DFT results

r²SCAN ΔSCF with a full core hole run on Cl–Si–O–Si(O)–H surface dimer (strain ε = +1.2%) finished: O 1s binding energy shift = -0.62 eV, Si 2p CLS (left atom) = 1.72 eV